According to r²SCAN+rVV10, SnSb2Se5 [P1] has an electron effective mass of 0.84 m0. At the r2SCAN meta-GGA level, monoclinic Ca3HfZr2N6 [#12] shows an electron effective mass of 0.31 m0. According to r²SCAN+rVV10, Ag3VSe3S [R3m] has an electron effective mass of 5.20 m0. At the r²SCAN+U level, BaSrNi4V4O16 [I-4c2] shows an electron effective mass of 8.00 m0. According to r²SCAN+U, ZnNiCoF6 [P-31c] has an electron effective mass of 9.60 m0. At the r2SCAN meta-GGA level, tetragonal Y2O2Se [#139] shows an electron effective mass of 2.80 m0. At the r²SCAN+D3(BJ) level, alpha-N [Pa-3] (+2.25% shear strain between [001] and [110]) shows an electron effective mass of 1.74 m0. According to mTASK, orthorhombic MgHgCdS3 [#44] has an electron effective mass of 0.26 m0. According to r2SCAN meta-GGA, triclinic Sr2As6O11 [#1] has an electron effective mass of 2.80 m0. At the DFT-LDA level, BeMg4Te5 [I-4] shows an electron effective mass of 0.15 m0. According to TASK, SiBiTe3 [P-31m] has an electron effective mass of 0.34 m0. According to r2SCAN meta-GGA, InGa2Te2Se [Cm] has an electron effective mass of 0.23 m0. According to r2SCAN meta-GGA, ZrO2 [C2/m] has an electron effective mass of 2.60 m0. At the r2SCAN meta-GGA level, monoclinic Ba6O5Se [#12] shows an electron effective mass of 0.54 m0. At the r²SCAN+rVV10 level, Ba4H4ICl3 [P4mm] shows an electron effective mass of 0.64 m0. At the TASK level, rhombohedral SnHfO3 [#160] shows an electron effective mass of 0.44 m0. At the r²SCAN+rVV10 level, C15H22O [P21] shows an electron effective mass of 26.00 m0. According to r2SCAN meta-GGA, In2Ga4NP4As [P1] has an electron effective mass of 0.09 m0. According to r²SCAN+rVV10, orthorhombic FrK4I5 [#71] has an electron effective mass of 0.35 m0. At the r²SCAN+rVV10 level, monoclinic Cs2NaTl3Br6 [#12] shows an electron effective mass of 0.49 m0. According to r²SCAN+rVV10, monoclinic PoS2 [#12] has an electron effective mass of 0.52 m0. According to r2SCAN meta-GGA, rhombohedral Zn3ScAlO6 [#160] has an electron effective mass of 0.38 m0. According to r2SCAN meta-GGA, monoclinic NaZnZr2F11 [#12] has an electron effective mass of 5.50 m0. At the r²SCAN+U level, CuCoCrO4 [P4122] shows an electron effective mass of 0.89 m0. At the r2SCAN meta-GGA level, monoclinic MgIn2HfN4 [#10] shows an electron effective mass of 0.30 m0. At the r²SCAN+rVV10 level, C12H30IN6NaO6 [R-3] shows an electron effective mass of 0.66 m0. At the r2SCAN meta-GGA level, AgSbF6 [P42/mcm] shows an electron effective mass of 0.54 m0. At the GGA-PBEsol level, orthorhombic AgAuGa2S4 [#17] (periodic 2/2 multilayer) (remark: doubtful: the gap is so narrow that the bands may be inverted) shows an electron effective mass of 0.07 m0. According to HISS, YIn3AlN5 [R3m] has an electron effective mass of 0.20 m0. According to r2SCAN meta-GGA, rhombohedral Ba2ScBiO6 [#148] (remark: doubtful) has an electron effective mass of 0.53 m0. According to r²SCAN+rVV10, triclinic C12H8O3S [#2] has an electron effective mass of 2.70 m0. At the HSE06+D3 level, trigonal Zr2SnS6 [#164] (under biaxial strain of -3.6% in the (0001) plane, other dimensions fixed) shows an electron effective mass of 0.50 m0.